First-principles data

Task: estimate the r2SCAN+rVV10 with HSE06 band edges result for niobium at the molybdenum position in hexagonal MoSe<sub>16</sub>W<sub>7</sub> [P-6m2] (at the chemical potential limit most favorable to the defect).
Answer: defect formation enthalpy with the Fermi energy at midgap -0.29 eV

Task: estimate the r2SCAN+U+rVV10 result for CsYVBr6 [P312].
Answer: first-neighbor distance r(V–Br) 2.66 Å, first-neighbor distance r(Y–Br) 2.79 Å and first-neighbor distance r(Cs–Br) 3.56 Å

Q: What does DFT-HSE06 give for rhombohedral NSnTi<sub>2</sub> [R-3m] (constrained to the Ti<sub>2</sub>GeN lattice) (remark: without LO-TO splitting)?
A: The highest optical phonon frequency at Γ is 667 1/cm.

Q: What does DFT-r2SCAN give for orthorhombic GaPr [Cmcm]?
A: The 450 nm reflectance is 44 %, the 550 nm reflectance is 42 %, the 633 nm reflectance is 44 % and the 650 nm reflectance is 44 %.